When SnGaAg (space group I4mm) is calculated with PET-OMat-S (machine-learned potential), the unit-cell volume is 127.6 Å³ and the number of formula units Z is 2.
We ran vdW-DF-cx on BN (boron nitride) (space group P6_3/mmc) and found that its volume of the conventional unit cell is 35.29 Å³ and its number of atoms in the cell is 4.
When CdHgO2 (space group P63/mmc) is calculated with r2SCANh, the cell volume (8 atoms) is 130.5 Å³.
We ran r²SCAN on Ni3MgLi2O8 (space group P4_332) and found that its cell volume (56 atoms) is 519.7 Å³.